DFT results

Calculations on the (0 1 0) surface of Cs3GeSe3 (space group C2/c, #15) (slab: large) with the study of adsorption in HSE06 (starting from r2SCAN+rVV10's structures) yield a HSE06 adsorption energy of CO of -0.14 eV.